crystal & space group & method & result \\
\hline
Pt₂AgCuAl₆ & #156 & MACE-MPA-0 (machine-learned potential) & volume of the unit cell 162.7 Å³; number of formula units Z 1 \\
Li₅In₄ & #164 & LDA & volume of the conventional unit cell (9 atoms) 162.2 Å³; volume per atom 18.02 Å³ \\
silver fluoborate (AgBF₄) & #63 & AM05 & cell volume V 331.8 Å³; number of formula units Z 4 \\
zinc-blende aluminum monophosphide & #216 & GFN1-xTB (tight binding) & volume of the unit cell 171.9 Å³; number of formula units Z 4; volume per atom 21.49 Å³ \\
L1₁-ordered PtCu & - & PBE & unit cell volume (hexagonal axes) 84.06 Å³; number of formula units Z 3 \\
WGeO₄ & #123 & PBE & unit cell volume 59.52 Å³; number of formula units Z 1 \\
Hf₃ZrC₃As & #47 & MACE-MPA-0 (machine-learned potential) & unit cell volume 115.6 Å³; number of formula units Z 1; volume per atom 14.45 Å³ \\
Sr₂CrVO₆ & #225 & r2SCAN & cell volume V (40 atoms) 450.4 Å³; volume per atom 11.26 Å³ \\